Calculated properties

Ca2CrTaO6 [C2/m, monoclinic] was studied in MACE-MPA-0+D3(BJ) (machine-learned potential), where its volume of the conventional unit cell (Z = 2) equals 236.4 Å³.